DFT results

r²SCAN+D3(BJ) run on La4TeSe3At4 [Cm] finished: frequency of the lowest Γ-point optical mode (negative values denote imaginary frequencies) = 34.75 cm-1
PBEsol run on Ga3Al2P2Sb3 [R3m], -0.5% biaxial strain in the (0001) plane finished: frequency of the lowest Γ-point optical mode (negative values denote imaginary frequencies) = 34.49 cm-1
r2SCAN run on Zn2HfO4 [C2/m], biaxially strained by +1% in the (010) plane finished: frequency of the lowest Γ-point optical mode (negative values denote imaginary frequencies) = 85.56 cm-1
HSE06 run on Ba5In [P4/mmm], biaxially strained by -1.2% in the (100) plane finished: frequency of the lowest Γ-point optical mode (negative values denote imaginary frequencies) = 21.91 cm-1
PBEsol run on C2GeSi9 [P3m1] finished: frequency of the lowest Γ-point optical mode (negative values denote imaginary frequencies) = 64.13 cm-1
HSE06+D3 run on Bi2STeBr2 [P3m1], on the lattice of Bi2STeCl2 finished: frequency of the lowest Γ-point optical mode (negative values denote imaginary frequencies) = 20.56 cm-1
HSE06+D3(BJ) run on TiZrS2Se2 [P-3m1], at 6 GPa finished: frequency of the lowest Γ-point optical mode (negative values denote imaginary frequencies) = 58.09 cm-1
PET-OMat-S (machine-learned potential) run on La3AuS6 [P-1], biaxially strained by -2.4% in the (001) plane finished: frequency of the lowest Γ-point optical mode (negative values denote imaginary frequencies) = 37.04 cm-1
r2SCAN run on NbPt [P2/m] finished: frequency of the lowest Γ-point optical mode (negative values denote imaginary frequencies) = 85.60 cm-1
r2SCAN run on RbHgInF6 [P312] finished: frequency of the lowest Γ-point optical mode (negative values denote imaginary frequencies) = 42.04 cm-1
rVV10 run on AsS2 [C2/m] finished: frequency of the lowest Γ-point optical mode (negative values denote imaginary frequencies) = -110.9 cm-1
PBEsol run on BaCuGe3 [I4mm] finished: frequency of the lowest Γ-point optical mode (negative values denote imaginary frequencies) = 100.2 cm-1, basal-plane resistivity due to electron-phonon scattering at 300 K = 9.566 μΩ cm, phonon-limited electrical resistivity ρc at 300 K = 63.26 μΩ cm, λep = 0.268, electron mean free path at 300 K = 15.63 nm
PET-OMat-S (machine-learned potential) run on ScIrGa2 [Cmcm], at 4.5 GPa finished: frequency of the lowest Γ-point optical mode (negative values denote imaginary frequencies) = 71.96 cm-1
PET-MAD-S 1.6 (machine-learned potential) run on FeB-type titanium monosilicide [Pnma], biaxially strained by +1.6% in the (100) plane finished: frequency of the lowest Γ-point optical mode (negative values denote imaginary frequencies) = 160.1 cm-1
r2SCAN run on chalcopyrite AgAlSe2 [I-42d], +2% uniaxial strain along [100] finished: frequency of the lowest Γ-point optical mode (negative values denote imaginary frequencies) = 26.36 cm-1, average ε∞ = 6.098, long-wavelength refractive index n∞ averaged over polarisation directions = 2.469 [experiment: unstrained AgAlSe2 (chalcopyrite, I-42d): refractive index 2.47]
r2SCAN run on AuSbO4 [C2/c] finished: frequency of the lowest Γ-point optical mode (negative values denote imaginary frequencies) = 91.57 cm-1
r2SCAN run on W2Co3Al [Cmmm] (remark: doubtful: a missing or small moment may come from starting with too little spin, or none) finished: frequency of the lowest Γ-point optical mode (negative values denote imaginary frequencies) = 65.34 cm-1
r2SCAN run on AgZnVO4 [I-4] finished: frequency of the lowest Γ-point optical mode (negative values denote imaginary frequencies) = 63.91 cm-1
r2SCAN run on Sr2CaSb2 [Cmc21] finished: frequency of the lowest Γ-point optical mode (negative values denote imaginary frequencies) = 55.18 cm-1, mean κ_lat (T = 300 K) = 1.123 W/(m·K), isotopically pure lattice thermal conductivity κ_pure at 300 K, averaged over x, y and z = 1.128 W/(m·K)
r²SCAN+D3(BJ) run on NaRa2O6Br [Fm-3m] finished: frequency of the lowest Γ-point optical mode (negative values denote imaginary frequencies) = 96.08 cm-1, average ε∞ = 3.678, long-wavelength refractive index n∞ averaged over polarisation directions = 1.918, birefringence (ne − no) = 0.000
PBEsol run on TaTiN2 [P31m] finished: frequency of the lowest Γ-point optical mode (negative values denote imaginary frequencies) = 145.9 cm-1, basal-plane resistivity due to electron-phonon scattering at 300 K = 56.42 μΩ cm, phonon-limited electrical resistivity ρc at 300 K = 69.13 μΩ cm, λep = 0.442, electron mean free path at 300 K = 4.069 nm
r2SCAN run on Ca6ZrSe8 [Fm-3m], +2.4% biaxial strain in the (111) plane finished: frequency of the lowest Γ-point optical mode (negative values denote imaginary frequencies) = 76.30 cm-1, average ε∞ = 5.269, long-wavelength refractive index n∞ averaged over polarisation directions = 2.295
r2SCAN run on BaAlGaB2O7 [R3], uniaxial [11-20] strain of +2.4%, laterally clamped finished: frequency of the lowest Γ-point optical mode (negative values denote imaginary frequencies) = 42.72 cm-1, average ε∞ = 2.470, long-wavelength refractive index n∞ averaged over polarisation directions = 1.572
PET-MAD-S 1.6 (machine-learned potential) run on MgCuGaSe3 [Cm] finished: frequency of the lowest Γ-point optical mode (negative values denote imaginary frequencies) = 57.91 cm-1